With PBEsol, we obtain for Cd2PbSSe2 in P-3m1 an entropy at 298.15 K of 269.04 J/(mol K).

With PBEsol, we obtain for AgScTe2 in P-3m1 an entropy at 298.15 K of 176.60 J/(mol K).

Calculations on AlN2Sc in P4/nmm with r2SCAN yield an entropy at 298.15 K of 58.04 J/(mol K).

With r2SCAN, we obtain for CaIn2P2 in R-3m an entropy at 298.15 K of 162.95 J/(mol K).

Calculations on AuCu in P-6m2 with PBEsol yield an entropy at 298.15 K of 84.56 J/(mol K). Experiment gives AuCu (phase not stated) a standard entropy of 19.1 cal/(mol K) (298.15 K).

With r2SCAN, we obtain for RhRu in P-6m2 an entropy at 298.15 K of 60.12 J/(mol K).

Calculations on hcp Pb in P63/mmc (started as hcp) with PBEsol yield an entropy at 298.15 K of 63.28 J/(mol K). Measurements on Pb (fcc, Fm-3m) find a standard entropy of 15.51 cal/(mol K) (298 K).

Calculations on AlCo2Si2 in P-3m1 with r2SCAN yield an entropy at 298.15 K of 104.85 J/(mol K).

With PBEsol, we obtain for delafossite CoCuO2 in R-3m an entropy at 298.15 K of 68.28 J/(mol K).

Calculations on AsGa3Sb2 in P3m1 with r2SCAN yield an entropy at 298.15 K of 215.88 J/(mol K).

With PET-OMAD-S (machine-learned potential), we obtain for Ca3STe2 in P-3m1 an entropy at 298.15 K of 220.08 J/(mol K).

With r2SCAN, we obtain for MoSi2-type Al2Fe in I4/mmm an entropy at 298.15 K of 57.48 J/(mol K).

Calculations on barium oxide (BaO) in P63/mmc with PET-OMAD-S (machine-learned potential) yield an entropy at 298.15 K of 69.34 J/(mol K). Measurements on BaO (Fm-3m) find a standard entropy of 70.43 J/(mol K).

Calculations on Sr3S2Se in P-3m1 with r2SCAN yield an entropy at 298.15 K of 216.54 J/(mol K).

Calculations on BaS3Sr2 in P-3m1 with PET-OMAD-S (machine-learned potential) yield an entropy at 298.15 K of 218.88 J/(mol K).

With PBEsol, we obtain for BiOSe in I4/mmm an entropy at 298.15 K of 105.48 J/(mol K).

Calculations on T2-Al2C2Mg in P-3m1 with PBEsol yield an entropy at 298.15 K of 70.90 J/(mol K).

With r2SCAN, we obtain for quicklime (CaO) in P63/mmc an entropy at 298.15 K of 39.46 J/(mol K). In experiments on CaO (lime, Fm-3m), the standard entropy is 38.1 J/(mol K) (298.15 K).

With PET-OMAD-S (machine-learned potential), we obtain for Al2AsSb in R3m an entropy at 298.15 K of 121.92 J/(mol K).

With PBEsol, we obtain for titanium nitride (TiN) in P63/mmc an entropy at 298.15 K of 29.28 J/(mol K). Experimentally, TiN (Fm-3m) has a standard entropy of 7.24 cal/(mol K) (S(298.15 K) - S(0 K)).

Calculations on silver aluminate (AgAlO2) in P63/mmc with r2SCAN yield an entropy at 298.15 K of 70.44 J/(mol K).

With PBEsol, we obtain for AlInS2 in I4/mcm an entropy at 298.15 K of 125.96 J/(mol K).

With PET-OMAD-S (machine-learned potential), we obtain for IrPt in R-3m an entropy at 298.15 K of 74.86 J/(mol K).

With r2SCAN, we obtain for WC-type niobium nitride (NbN) in P-6m2 (at p = 2.5 GPa) an entropy at 298.15 K of 27.80 J/(mol K). In experiments on NbN (phase not stated) at ambient pressure, the standard entropy is 8.25 cal/(mol K) (298 K).

With r2SCAN, we obtain for OZr2 in P-3m1 an entropy at 298.15 K of 78.87 J/(mol K).

Calculations on α-boron (B) (at p = 2.5 GPa) with r2SCAN yield an entropy at 298.15 K of 5.077 J/(mol K). Measurements on B (phase not stated) at ambient pressure find a standard entropy of 5.9 J/(mol K) (298.15 K, crystalline).

Calculations on IrRu in P4/mmm with LDA yield an entropy at 298.15 K of 63.58 J/(mol K).

Calculations on tantalum monosulfide (TaS) in P-6m2 with r2SCAN yield an entropy at 298.15 K of 57.96 J/(mol K).

Calculations on AgMgP in P4/nmm with PBEsol yield an entropy at 298.15 K of 104.04 J/(mol K).

With r2SCAN, we obtain for B4HfTi in P6/mmm an entropy at 298.15 K of 69.72 J/(mol K).

Calculations on Ba2CaS3 in P-3m1 with PET-OMAD-S (machine-learned potential) yield an entropy at 298.15 K of 218.34 J/(mol K).

With PBEsol, we obtain for CaGaN in P4/nmm an entropy at 298.15 K of 77.19 J/(mol K).